* NiAuSe4 [P2/m]: r2SCAN logarithmic volume derivative of the magnetic moment 0.47, B 38.4 GPa